First-principles data

| crystal | symmetry | system | functional | remark | electron effective mass [electron masses] |
|---|---|---|---|---|---|
| Ra3SrCa2Mo2O12 | No. 115 | - | r²SCAN | - | 0.95 |
| KSnCl2F | No. 11 | - | r2SCAN+rVV10 | - | 0.74 |
| HgCd4S5 | No. 160 | - | r2SCAN+rVV10 | - | 0.13 |
| Rb3InBr4 | No. 139 | - | r2SCAN+rVV10 | - | 0.61 |
| Na3Cr2P3S12 | No. 14 | - | r²SCAN | - | 13.00 |
| CsTbGeS4 | P21 | - | r2SCAN+rVV10 | - | 1.20 |
| MgPb2Se3 | No. 164 | - | r²SCAN | - | 0.25 |
| ZnHfN2 | No. 141 | - | PBEsol | - | 0.38 |
| CsHoW2O8 | No. 164 | - | r²SCAN | - | 1.40 |
| InGa3Al4As8 | No. 5 | P = 4.5 GPa | PBEsol | - | 0.17 |
| C13H17ClN4O4 | No. 4 | - | r2SCAN+rVV10 | - | 9.60 |
| BeCd3S4 | I-42m | -1% uniaxial strain along [110] | r²SCAN | - | 0.20 |
| antimony(III) phosphate | No. 62 | - | r2SCAN+rVV10 | - | 1.80 |
| CaMnF6 | No. 12 | - | r2SCAN+U | - | 5.70 |
| Hg2Mg3S4Se | No. 160 | under +1.5% shear between [11-20] and [0001] | WC | doubtful: the differences between the cells may be largely numerical noise or rounding | 0.11 |
| MgCdZn2O4 | No. 65 | - | r²SCAN | - | 0.22 |
| CsAg2NbCl8 | P-1 | - | r2SCAN+rVV10 | - | 1.80 |
| InGa2Te2Se | Cm | - | PBEsol+D3(BJ) | - | 0.18 |
| ternary skutterudite Rh2Ge3Se3 | - | - | r²SCAN | - | 1.20 |
| C3BrN | No. 11 | P = 8 GPa | HSE06+D3 | - | 0.68 |
| Na5CaH7 | Cmcm | - | r²SCAN | - | 0.73 |
| CsYCdBr6 | P312 | - | PBEsol | - | 0.61 |
| CuPuBr6 | No. 12 | - | r2SCAN+rVV10 | - | 4.10 |
| SrCdOTe | No. 186 | - | r²SCAN | - | 0.22 |